Computed values

With DFT (PBEsol), we obtain for trigonal NiCuAl3 in P3m1 a density of 4.84 g/cm³, an energy above competing phases of -9 meV/atom and a states at Fermi level of 0.20 per eV per atom. With OFR2, we obtain for tetragonal ZrTiAs in I4/mmm a density of 6.79 g/cm³ and a states at Fermi level of 0.48 per eV per atom.